Simulation summary

Within r2SCAN+U, FeCaF5 [No. 14] is found to have a specific heat cv at 298 K of 0.775 J g⁻¹ K⁻¹.
ZrRbS2F [No. 11] was studied in r2SCAN+rVV10, where its specific heat cv at 298 K equals 0.436 J g⁻¹ K⁻¹.
Within r2SCAN+rVV10, ordered W0.5Mo0.5Te2 [No. 187] is found to have a specific heat cv at 298 K of 0.180 J g⁻¹ K⁻¹.
ordered SrSe0.5S0.5 [No. 166] was studied in r2SCAN+rVV10, where its specific heat cv at 298 K equals 0.334 J g⁻¹ K⁻¹.
Within r2SCAN+rVV10, Mg3Sb2 [No. 164] is found to have a specific heat cv at 298 K of 0.373 J g⁻¹ K⁻¹.
Ba3SrSi2 [Pmc21] was studied in r²SCAN, where its specific heat cv at 298 K equals 0.262 J g⁻¹ K⁻¹.
Within r²SCAN, Na3VO4·3H2O [No. 146] is found to have a specific heat cv at 298 K of 1.05 J g⁻¹ K⁻¹.
PtZnBa3O6 [No. 167] was studied in r²SCAN, where its specific heat cv at 298 K equals 0.303 J g⁻¹ K⁻¹.